{"formula": "ScHfTi₂Sb₂", "sg": "I4mm", "xc": "MS0", "density of states within about 0.4 eV of the Fermi level [states/eV per atom]": 0.767}
{"formula": "ordered TiCoSi₀.₅Ge₀.₅", "sg": "P2₁/m", "case": "2/2 superlattice", "xc": "DFT (r2SCAN)", "density of states within about 0.4 eV of the Fermi level [states/eV per atom]": 0.707}
{"formula": "MgRh2Si", "sg": "Fm-3m", "xc": "r²SCAN+D3(BJ)-ATM+SOC", "remark": "doubtful", "density of states within about 0.4 eV of the Fermi level [states/eV per atom]": 0.333}
{"formula": "MgInGa4S8", "sg": "F-43m", "xc": "DFT (r2SCAN)", "density of states within about 0.4 eV of the Fermi level [states/eV per atom]": 0.181}
{"formula": "IrO₃", "sg": "R-3c", "xc": "LAK", "density of states within about 0.4 eV of the Fermi level [states/eV per atom]": 0.528}
{"formula": "Nb₆MoMn", "sg": "Cmmm", "xc": "DFT (r2SCAN)", "density of states within about 0.4 eV of the Fermi level [states/eV per atom]": 0.866, "energy relative to the I4/mmm order [meV/atom]": -3.529}
{"formula": "CuMoSe₄", "sg": "P1", "case": "P1 ordering, 67% unlike pairs", "xc": "DFT (PBEsol)", "remark": "doubtful: a label or description may not fit the structure that was computed", "density of states within about 0.4 eV of the Fermi level [states/eV per atom]": 0.556, "energy relative to the P-1 order with 0% unlike pairs [meV/atom]": 30.67}
{"formula": "Ni₅InTe", "sg": "P4/mmm", "case": "neutral tellurium vacancy defect (Vac_{Te}), 28-site supercell", "xc": "HSE12s", "density of states within about 0.4 eV of the Fermi level [states/eV per atom]": 0.446}
{"formula": "VWTaC₃", "sg": "P3m1", "case": "tin substitutional on vanadium (Sn_{V}), sublattice concentration 1/4", "xc": "DFT (PBEsol)", "density of states within about 0.4 eV of the Fermi level [states/eV per atom]": 0.447}
{"formula": "ordered Hf₀.₂₅Zr₀.₇₅Ag₂", "sg": "Immm", "case": "using the HfZr₃Pd₈ cell parameters", "xc": "rVV10", "density of states within about 0.4 eV of the Fermi level [states/eV per atom]": 0.478}
{"formula": "TiTa2Nb3C3", "sg": "R3", "case": "neutral Ti vacancy, 36-atom cell", "xc": "DFT (PBEsol)", "density of states within about 0.4 eV of the Fermi level [states/eV per atom]": 0.594}
{"formula": "ordered La₃SnTe₁.₅S₀.₅", "sg": "P-1", "case": "neutral hydrogen in an interstitial position (Hᵢ), 36-site supercell", "xc": "DFT (r2SCAN)", "density of states within about 0.4 eV of the Fermi level [states/eV per atom]": 0.370}
{"formula": "In₄GaAlSb₆", "sg": "C2", "case": "tin substitutional on indium (Sn_{In}) (site 1 of 4), doped with 25% tin", "xc": "DFT (r2SCAN)", "density of states within about 0.4 eV of the Fermi level [states/eV per atom]": 0.388}
{"formula": "half-Heusler MgCuSb", "sg": "F-43m", "xc": "MN15-L", "density of states within about 0.4 eV of the Fermi level [states/eV per atom]": 0.105}
{"formula": "Ba6Au2Al", "sg": "Fmmm", "case": "neutral Au interstitial, 27-atom cell", "xc": "hybrid DFT (HSE06)", "density of states within about 0.4 eV of the Fermi level [states/eV per atom]": 0.718}
{"formula": "TiHfTaSe₆", "sg": "P1", "xc": "r²SCAN+D3(BJ)", "density of states within about 0.4 eV of the Fermi level [states/eV per atom]": 0.387}